[DFT-HSE06] RbOsF6 (R-3m): calculated direct band gap = 3.83 eV
[DFT-r2SCAN] trigonal UPaBaO6 (P-31c, No. 163): calculated direct band gap = 1.50 eV, calculated energy gap including spin-orbit interaction = 1.29 eV
[DFT-HSE06] monoclinic MoK3Cl6 (P2_1/c, No. 14): calculated direct band gap = 3.78 eV
[DFT-HSE06] FeRu2O6 (P42/mnm): calculated direct band gap = 0.42 eV
[r²SCAN0] brown phase CuNd2BaO5 (remark: 4f levels left out): calculated direct band gap = 4.98 eV
[DFT-HSE06] triclinic C8H6BrCl3O (P-1, No. 2): calculated direct band gap = 4.72 eV, calculated energy gap including spin-orbit interaction = 4.70 eV
[DFT-HSE06] Li4SeS (I41/amd): calculated direct band gap = 4.02 eV, calculated energy gap including spin-orbit interaction = 3.95 eV
[r²SCAN+U] monoclinic NpRa3O6 (C2/m, No. 12): calculated direct band gap = 2.94 eV, calculated energy gap including spin-orbit interaction = 2.39 eV